Nb1 S3 Se1 Sn1 (Cm) by r2SCAN+D3(BJ) → cell volume V (24 atoms) 553.5 Å³
PtSi (platinum silicide) (P63mc) by PET-MAD-S 1.6 (machine-learned potential) (remark: doubtful: it relaxed to a cell whose proportions differ from the given one's by over 8%) → cell volume V (4 atoms) 78.51 Å³
Al3 Ga1 O6 (R3) by r2SCAN → cell volume V (hexagonal axes) 263.4 Å³, number of formula units Z 3
B2 P1 (R32) by PBE → cell volume V (hexagonal axes, Z = 18) 587.5 Å³
Sc4C2SbTe (P-6m2) by SevenNet-0 (machine-learned potential) → cell volume V 145.0 Å³, number of atoms in the cell 8
Ce2 Na3 S6 Y1 (C2/m) by r2SCAN → cell volume V 580.1 Å³, number of atoms in the cell 24, volume per atom 24.17 Å³
Hf2 N7 Zr5 (C2/m) by PBE → cell volume V 338.4 Å³, number of atoms in the cell 28, volume per atom 12.09 Å³
Ge1 Te1 Zr1 (P4/nmm) by SevenNet-0 (machine-learned potential) → cell volume V (Z = 2) 134.9 Å³, volume per atom 22.49 Å³
NaF (sodium fluoride) (Cmcm) by r2SCAN → cell volume V 97.12 Å³, number of formula units Z 4
CoAu2Pd (P4/mmm) by PBEsol → cell volume V 59.08 Å³, number of formula units Z 1
Ga1 Ni6 Zr1 (P4/mmm) by r2SCAN → cell volume V 95.48 Å³, number of formula units Z 1
K2TeI3Br (Fmm2) by PET-MAD-S 1.6 (machine-learned potential) → cell volume V (Z = 4) 1185 Å³
Li3 Nb1 Se3 Te1 (R3m) by PET-OMAD-S (machine-learned potential) → cell volume V (hexagonal axes, 24 atoms) 732.5 Å³
Al1 Ga5 In2 N8 (Cm) by PBE → cell volume V 408.3 Å³, number of atoms in the cell 32
Ag3SbS2Se2 (P1) by PET-MAD-S 1.6 (machine-learned potential) → cell volume V (8 atoms) 205.8 Å³
F4 Li1 V1 (P21/c) by r2SCAN+U → cell volume V 130.3 Å³, number of formula units Z 2
Nb2 O5 Sr2 (P-1) by r2SCAN → cell volume V (Z = 8) 1065 Å³
Al26 In1 P27 (F-43m) by B3LYP → cell volume V (216 atoms) 4575 Å³
L12 AuNi3 by HSE06 → cell volume V 50.52 Å³, number of atoms in the cell 4, volume per atom 12.63 Å³
Ge1 Se2 Te3 Y6 (C2/m) by r2SCAN → cell volume V 647.5 Å³, number of atoms in the cell 24
Co2ZnSn (Fm-3m) by r2SCAN → cell volume V (Z = 4) 211.2 Å³, volume per atom 13.20 Å³
GaN (gallium nitride) by SCAN → cell volume V (Z = 2) 46.79 Å³
K2GeP2 (Ibam) by r2SCAN+rVV10 → cell volume V (Z = 4) 557.0 Å³, volume per atom 27.85 Å³
CaF2 (calcium fluoride) (P42/mnm) by PBE+D3(BJ) → cell volume V (Z = 2) 95.41 Å³